Simulation summary

crystal & symmetry & case & theory & E$_{vac}$ − E$_{CBM}$ [eV] \\
\hline
CdHgZn$_{3}$Se$_{5}$(100) surface & Imm2, no. 44 & 4.1-Å-thick slab & GGA-PBEsol & 3.77 \\
chalcopyrite MgGeSb$_{2}$(110) surface & - & terminated by Sb over MgGe, from the bulk band edges & HSE & 3.93 \\